Simulation summary

C₉H₇ClN₂ [P1̄] by r2SCAN+rVV10 -> nearest neighbours (C–H) 1.08 Å, nearest neighbours (C–N) 1.29 Å, nearest neighbours (C–Cl) 1.75 Å
Sr₂MgCu₃As₄ [P4̄m2] by r2SCAN meta-GGA -> bulk modulus 73 GPa
arsenopyrite-type CoSb₂, negative charge carriers (e⁻) by r2SCAN + SOC (remark: The undoped crystal's own electrons and holes change the coefficient by 10 μV/K or more up to 10²¹ per cm³ at 300 K, up to 10²¹ at 600 K and up to 10²¹ at 900 K, and the second set's often at heavier doping and lower temperature too. Those values, of which some even have their sign reversed, hang on the overlap, and on giving electrons and holes the same relaxation time. HSE06 gives these bands no gap) -> Seebeck coefficient at 300 K (doping 1e+18 per cm³) 1 μV/K, Seebeck coefficient at 300 K (doping 1e+19 per cm³) -2 μV/K, Seebeck coefficient at 300 K (doping 1e+20 per cm³) -31 μV/K, Seebeck coefficient at 300 K (doping 1e+21 per cm³) -70 μV/K
LaTa₂Ir₂ [I4/mmm] by HSE06 hybrid DFT -> elastic constant C33 208.0 GPa, elastic constant C44 54.09 GPa, Poisson's ratio (Hill average) 0.330, longitudinal speed of sound in a polycrystal 4.223 km/s, transverse speed of sound in a polycrystal 2.126 km/s, elastic Debye temperature 256.8 K